DFT results

Compound & Space group & Functional & Result \\
\hline
3C-SiC & - & r2SCAN meta-GGA & root mean square displacement (RMSD) of carbon atoms along a single axis at 0 K 4.7 pm; root mean square displacement (RMSD) of carbon atoms along a single axis at 300 K 5.4 pm; root mean square displacement (RMSD) of silicon atoms along a single axis at 0 K 3.9 pm; root mean square displacement (RMSD) of silicon atoms along a single axis at 300 K 4.9 pm \\
orthorhombic Te$_{2}$SO$_{7}$ & Pmn2$_{1}$, orthorhombic & r2SCAN meta-GGA & root mean square displacement (RMSD) of oxygen atoms along a single axis at 0 K 6.4 pm; root mean square displacement (RMSD) of oxygen atoms along a single axis at 300 K 12.5 pm; root mean square displacement (RMSD) of sulfur atoms along a single axis at 0 K 4.5 pm; root mean square displacement (RMSD) of sulfur atoms along a single axis at 300 K 10.4 pm; root mean square displacement (RMSD) of tellurium atoms along a single axis at 0 K 3.6 pm; root mean square displacement (RMSD) of tellurium atoms along a single axis at 300 K 9.7 pm \\